| formula | space group | system | theory | remark | result |
|---|---|---|---|---|---|
| orthorhombic strontium hafnate | Pnma, no. 62 | Co on the Hf site | r2SCAN with HSE06 band edges | - | zero-phonon line for electron capture in charge state 0 4.05 eV; lattice relaxation energy for electron capture by the 0 charge state 0.71 eV; average vibrational quantum for electron capture by a centre of charge 0 71 meV; lower-bound Huang-Rhys factor for capture of an electron by the defect with charge 0 9.9; classical barrier for nonradiative electron capture in the 0 charge state 3.94 eV; PL peak position for radiative electron capture by the 0 charge state 3.34 eV |
| Ag2HgGeSeS3 | Cm, no. 8 | S monovacancy, Wyckoff site 4b, x = 0.37, y = 0.28, z = 0.25 | r2SCAN with HSE06 band edges | further charges may be stable | E_ZPL (hole capture, initial charge +1) 0.88 eV; reorganisation energy λ for hole capture by a centre of charge +1 0.46 eV; ⟨ħω⟩ (h⁺ capture, initial q = +1) 15 meV; Huang–Rhys factor (lower bound) for hole capture in the +1 charge state 30.3; classical energy barrier for hole capture by multiphonon emission at charge +1 0.09 eV; PL band maximum ħω_max for radiative capture of a VBM hole in charge state +1 0.41 eV |
| ordered Hf0.75Zr0.25O2 | I-42m, no. 121 | Nb on the Hf site, position 2a, x/a = 0, y/b = 0, z/c = 0 | r2SCAN with HSE06 band edges | - | E_ZPL (hole capture, initial charge 0) 4.03 eV; reorganisation energy λ for hole capture by a centre of charge 0 0.99 eV; ⟨ħω⟩ (h⁺ capture, initial q = 0) 66 meV; Huang–Rhys factor (lower bound) for hole capture in the 0 charge state 14.9; classical energy barrier for hole capture by multiphonon emission at charge 0 2.34 eV; PL band maximum ħω_max for radiative capture of a VBM hole in charge state 0 3.04 eV |
| BaTeS3 | Pnma, no. 62 | Cl on the S site, 4c position, (x, y, z) = (0.13, 0.25, 0.56) | r2SCAN+rVV10 with HSE06 band edges | - | E_ZPL (hole capture, initial charge 0) 1.39 eV; reorganisation energy λ for hole capture by a centre of charge 0 0.80 eV; ⟨ħω⟩ (h⁺ capture, initial q = 0) 19 meV; Huang–Rhys factor (lower bound) for hole capture in the 0 charge state 43.3; classical energy barrier for hole capture by multiphonon emission at charge 0 0.11 eV; PL band maximum ħω_max for radiative capture of a VBM hole in charge state 0 0.58 eV |
| SrLu2O4 (strontium lutetium oxide) | Pnma, no. 62 | O monovacancy, 4c position, (x, y, z) = (0.48, 0.25, 0.28) | r2SCAN with HSE06 band edges | further charges may be stable | E_ZPL (hole capture, initial charge +1) 2.82 eV; ⟨ħω⟩ (h⁺ capture, initial q = +1) 44 meV; PL band maximum ħω_max for radiative capture of a VBM hole in charge state +1 1.79 eV |
| β-silver metavanadate | Cm, no. 8 | Sr on the Ag site, position 2a, x/a = 0.3, y/b = 0, z/c = 0.91 | r2SCAN with HSE06 band edges | further charges may be stable | E_ZPL (hole capture, initial charge 0) 2.45 eV; reorganisation energy λ for hole capture by a centre of charge 0 0.31 eV; ⟨ħω⟩ (h⁺ capture, initial q = 0) 75 meV; Huang–Rhys factor (lower bound) for hole capture in the 0 charge state 4.2; classical energy barrier for hole capture by multiphonon emission at charge 0 3.64 eV; PL band maximum ħω_max for radiative capture of a VBM hole in charge state 0 2.14 eV |
| Ba2SrSeO6 | Fm-3m | F on O's site | r2SCAN with HSE06 band edges | - | E_ZPL (hole capture, initial charge 0) 2.98 eV; reorganisation energy λ for hole capture by a centre of charge 0 1.55 eV; ⟨ħω⟩ (h⁺ capture, initial q = 0) 62 meV; Huang–Rhys factor (lower bound) for hole capture in the 0 charge state 24.9; classical energy barrier for hole capture by multiphonon emission at charge 0 0.33 eV; PL band maximum ħω_max for radiative capture of a VBM hole in charge state 0 1.43 eV |
| Al7BN8 | Cm | interstitial Mg | r2SCAN with HSE06 band edges | - | E_ZPL (hole capture, initial charge +1) 2.93 eV; ⟨ħω⟩ (h⁺ capture, initial q = +1) 85 meV |
| Li5TaO5 (lithium tantalum oxide) | C2/m, no. 12 | Co on the Li site, Wyckoff position 4i (0.29, 0, 0.15) | r2SCAN with HSE06 band edges | - | zero-phonon line for electron capture in charge state +2 3.34 eV; lattice relaxation energy for electron capture by the +2 charge state 1.23 eV; average vibrational quantum for electron capture by a centre of charge +2 76 meV; lower-bound Huang-Rhys factor for capture of an electron by the defect with charge +2 16.1; PL peak position for radiative electron capture by the +2 charge state 2.11 eV |
| tetragonal perovskite barium titanate | - | Cu on the Ba site | HSE06 | By its imaginary polar vibration the perfect crystal would distort at 0 K, and these numbers are for the undistorted form | zero-phonon line for electron capture in charge state +1 2.36 eV; lattice relaxation energy for electron capture by the +1 charge state 1.18 eV; average vibrational quantum for electron capture by a centre of charge +1 74 meV; lower-bound Huang-Rhys factor for capture of an electron by the defect with charge +1 15.9; classical barrier for nonradiative electron capture in the +1 charge state 0.30 eV; PL peak position for radiative electron capture by the +1 charge state 1.19 eV |
| Be2SnSiAs4 | I-4 | Cr on Sn's site | r2SCAN with HSE06 band edges | - | E_ZPL (hole capture, initial charge -1) 0.69 eV; reorganisation energy λ for hole capture by a centre of charge -1 0.14 eV; ⟨ħω⟩ (h⁺ capture, initial q = -1) 31 meV; Huang–Rhys factor (lower bound) for hole capture in the -1 charge state 4.5; classical energy barrier for hole capture by multiphonon emission at charge -1 0.54 eV; PL band maximum ħω_max for radiative capture of a VBM hole in charge state -1 0.55 eV |
| La3Ga5SnO14 (lanthanum gallium tin oxide) | P321, no. 150 | N on the O site, on the 6g position, fractional coordinates 0.08, 0.23, 0.76 | r2SCAN with HSE06 band edges | By its imaginary polar vibration the perfect crystal would distort at 0 K, and these numbers are for the undistorted form | zero-phonon line for electron capture in charge state 0 2.86 eV; lattice relaxation energy for electron capture by the 0 charge state 1.60 eV; average vibrational quantum for electron capture by a centre of charge 0 42 meV; classical barrier for nonradiative electron capture in the 0 charge state 0.25 eV; PL peak position for radiative electron capture by the 0 charge state 1.26 eV; emission bandwidth at 300 K for electron capture by a center of charge 0 0.74 eV |
| luzonite Ga0.75Al0.25As | - | Ga monovacancy | HSE06 | - | zero-phonon line for electron capture in charge state -1 0.90 eV; lattice relaxation energy for electron capture by the -1 charge state 0.24 eV; average vibrational quantum for electron capture by a centre of charge -1 23 meV; PL peak position for radiative electron capture by the -1 charge state 0.66 eV |
| ordered Mg0.5Zn0.5Se | Pmn21, no. 31 | Se interstitial | r2SCAN+rVV10 with HSE06 band edges | - | E_ZPL (hole capture, initial charge -2) 2.46 eV; reorganisation energy λ for hole capture by a centre of charge -2 0.76 eV; ⟨ħω⟩ (h⁺ capture, initial q = -2) 18 meV; classical energy barrier for hole capture by multiphonon emission at charge -2 0.96 eV; PL band maximum ħω_max for radiative capture of a VBM hole in charge state -2 1.70 eV; emission linewidth at 300 K for hole capture by the -2 charge state 0.48 eV |
| 2H-MoS2 | P63/mmc | interstitial Au | DD-RSH-CAM | - | E_ZPL (hole capture, initial charge 0) 1.25 eV; reorganisation energy λ for hole capture by a centre of charge 0 0.21 eV; PL band maximum ħω_max for radiative capture of a VBM hole in charge state 0 1.05 eV; emission linewidth at 300 K for hole capture by the 0 charge state 0.25 eV |
| Dy2O3 (dysprosium oxide) | Ia-3, no. 206 | Dy interstitial | r2SCAN with HSE06 band edges | - | E_ZPL (hole capture, initial charge +2) 3.91 eV; reorganisation energy λ for hole capture by a centre of charge +2 0.89 eV; ⟨ħω⟩ (h⁺ capture, initial q = +2) 50 meV; Huang–Rhys factor (lower bound) for hole capture in the +2 charge state 18.0; classical energy barrier for hole capture by multiphonon emission at charge +2 2.55 eV; PL band maximum ħω_max for radiative capture of a VBM hole in charge state +2 3.02 eV |
| InAlTe3 | Cc | Te on In's site | r2SCAN+rVV10 with HSE06 band edges | further charges may be stable | zero-phonon line for electron capture in charge state 0 0.98 eV; lattice relaxation energy for electron capture by the 0 charge state 0.35 eV; average vibrational quantum for electron capture by a centre of charge 0 18 meV; lower-bound Huang-Rhys factor for capture of an electron by the defect with charge 0 19.5; classical barrier for nonradiative electron capture in the 0 charge state 0.28 eV; PL peak position for radiative electron capture by the 0 charge state 0.63 eV |
| MoO3-II | P21/m | C on O's site, site 2e at 0.23 0.25 0.45 | HSE06 | - | zero-phonon line for electron capture in charge state +4 2.13 eV; lattice relaxation energy for electron capture by the +4 charge state 0.78 eV; PL peak position for radiative electron capture by the +4 charge state 1.35 eV; emission bandwidth at 300 K for electron capture by a center of charge +4 0.55 eV |
| Bi3ScO6 | R-3 | Bi on Sc's site, site 3a at 0 0 0 | r2SCAN with HSE06 band edges | further charges may be stable | zero-phonon line for electron capture in charge state +2 2.07 eV; lattice relaxation energy for electron capture by the +2 charge state 1.07 eV; average vibrational quantum for electron capture by a centre of charge +2 60 meV; lower-bound Huang-Rhys factor for capture of an electron by the defect with charge +2 17.8 |
| ordered Ge0.75Si0.25O2 | P3221, no. 154 | Sb on the Ge site, Wyckoff site 3a, x = 0.27, y = 0, z = 2/3 | HSE06 | - | E_ZPL (hole capture, initial charge 0) 3.80 eV; reorganisation energy λ for hole capture by a centre of charge 0 1.67 eV; ⟨ħω⟩ (h⁺ capture, initial q = 0) 70 meV; classical energy barrier for hole capture by multiphonon emission at charge 0 0.68 eV; PL band maximum ħω_max for radiative capture of a VBM hole in charge state 0 2.13 eV; emission linewidth at 300 K for hole capture by the 0 charge state 0.86 eV |
| Sr2ZnO3 (strontium zinc oxide) | Pnma, no. 62 | vanadium on the Zn site | r2SCAN with HSE06 band edges | - | zero-phonon line for electron capture in charge state +3 2.53 eV; lattice relaxation energy for electron capture by the +3 charge state 1.12 eV; average vibrational quantum for electron capture by a centre of charge +3 79 meV; lower-bound Huang-Rhys factor for capture of an electron by the defect with charge +3 14.2 |
| NaPrO2 | I41/amd | N on O's site | r2SCAN with HSE06 band edges | further charges may be stable | zero-phonon line for electron capture in charge state 0 2.50 eV; lattice relaxation energy for electron capture by the 0 charge state 0.95 eV; average vibrational quantum for electron capture by a centre of charge 0 46 meV; lower-bound Huang-Rhys factor for capture of an electron by the defect with charge 0 20.7; classical barrier for nonradiative electron capture in the 0 charge state 0.64 eV; PL peak position for radiative electron capture by the 0 charge state 1.55 eV |
| BiVO4 | Pbcn | Bi vacancy | r2SCAN with HSE06 band edges | further charges may be stable | zero-phonon line for electron capture in charge state +1 2.47 eV; lattice relaxation energy for electron capture by the +1 charge state 1.82 eV |
| BaSr4Au2O8 (barium strontium gold oxide) | I4/mmm, no. 139 | F on the O site | r2SCAN with HSE06 band edges | - | E_ZPL (hole capture, initial charge -1) 1.60 eV |